First-principles data

formula; symmetry; system; theory; remark; result
monoclinic Ti4V2Si3C3; C2/c; -; DFT-r2SCAN; -; "plasma frequency 3.59 eV; rms Fermi velocity 3.79 ×10⁵ m/s; resistivity times mean free path 15.6 ×10⁻¹⁶ Ω m²; lowest plasma frequency 2.60 eV; highest plasma frequency 4.03 eV; resistivity times mean free path along best axis 12.9 ×10⁻¹⁶ Ω m²"
R3m MoS2(0001) on F-43m InAs(111)A; -; -; r2SCAN+rVV10; -; "work of separation 0.36 J/m²; shortest distance across 3.20 Å; interface dipole 0.51 eV"
orthorhombic KAuSe; Cmcm; point defect H_i, in the growth that favours it most; r2SCAN+rVV10 with HSE06 band edges; -; formation energy with Fermi level in mid gap 1.89 eV
tetragonal Ba2Pt4ZnAs3; P-4m2; -; DFT-r2SCAN; -; resistivity times mean free path along worst axis 31.3 ×10⁻¹⁶ Ω m²
orthorhombic MgZrCo; Cmcm; -; MACE-MPA-0 (machine-learned potential); doubtful: it relaxed to a cell whose proportions differ from the given one's by over 8%; bulk modulus 66 GPa
cubic ScPd3 (100)/cubic RuS2 (100); -; -; r2SCAN+rVV10; -; "shortest distance across 2.36 Å; interface dipole -0.40 eV"
tetragonal YPd5As; P4/mmm; (001) surface plane, a half-occupied layer of As termination above 2 Pd; DFT-r2SCAN; -; outer atoms move out from slab middle (As) -0.39 Å
monoclinic tungsten trioxide (WO3); P21/c; point defect Na_i; r2SCAN with HSE06 band edges; -; transition level below conduction band (+1/0) 0.02 eV
cubic VFe3; Pm-3n; -; PBEsol+SOC; doubtful; "density of states within about 0.2 eV of the Fermi level 0.745 states/eV per atom; largest spin moment on one atom 2.159 μB; largest orbital moment on one atom, in size 0.054 μB"
monoclinic Sr3Au4In2; C2/m; -; DFT-r2SCAN; -; elastic constant (C46) -4.8 GPa
In2Se3; Cc; -; r2SCAN + SOC; The undoped crystal's own electrons and holes change the coefficient by 10 μV/K or more up to 10¹⁸ per cm³ at 900 K, and the second set's often at heavier doping and lower temperature too. Those values hang on the gap, and on giving electrons and holes the same relaxation time. r2SCAN usually makes a gap too narrow. HSE06 gives these bands a gap of 1.43 eV; "undoped carriers of each sign (600 K) 1.4e+15 per cm³; undoped carriers of each sign (900 K) 7.8e+16 per cm³"
ThNF; R-3m; Y on Th's site; DFT-HSE06; -; "transition level above valence band (0/-1) 0.04 eV; transition level below conduction band (0/-1) 3.24 eV"
triclinic C20H18N4NiO6; P-1; -; r2SCAN+rVV10 shifted to the HSE06 gap; -; "onset of direct absorption at 1 per μm 4.57 eV; computed onset above band gap 0.19 eV; onset of direct absorption at 10 per μm 4.94 eV; direct absorption at 589 nm 0.00 per μm; efficiency of an ideal solar cell 0.5 μm thick by direct absorption 0.0 %"
monoclinic Rb2K2OsO4; C2/m; -; DFT-r2SCAN; -; "field gradient Vzz (Rb) 9.02 ×10²¹ V/m²; field gradient's asymmetry (Rb) 0.32; quadrupole coupling size (Rb) 29.1 MHz; highest NQR line (Rb) 14.8 MHz; field gradient Vzz (K) 3.47 ×10²¹ V/m²; field gradient's asymmetry (K) 0.69"
Zr3O; -; film with its surfaces parallel to the (10-10) planes, about 8 Å thick, with S for the outermost O; DFT-HSE06; -; computed band gap 0.0 eV
SrCa3Mn8O16; Pmn21; -; r2SCAN+U; -; net moment 0.0 μB per atom